Computed values

| crystal | space group | method | net magnetic moment [μB/formula unit] |
|---|---|---|---|
| CoMnP | P-62m | LDA | 2.86 |
| Li4O5W | I4 | r2SCAN | 0.00 |
| FePO3 | R3m | PBEsol | 0.00 |
| CaO4Ti2 | Cmcm | r2SCAN | 0.00 |